crystal	symmetry	functional	constant-pressure heat capacity at 300 K from a machine-learning potential [J/(mol K)]
CsTaO₂Cl₂	P6̄2m	PET-OMAD, quasi-harmonic to first order, at constant pressure (on a structure that the potential relaxed and DFT didn't)	132.0
KTlPb	P4/nmm	a learned potential, quasi-harmonic to first order, at constant pressure, on a structure that the potential relaxed and DFT didn't	77.1
NaCuSe	P6₃/mmc	a learned potential, quasi-harmonic to first order, at constant pressure, on a structure that the potential relaxed and DFT didn't	73.8
SrPbLaF₇	Cm	PET-MAD, quasi-harmonic to first order, at constant pressure (on a structure that the potential relaxed and DFT didn't)	228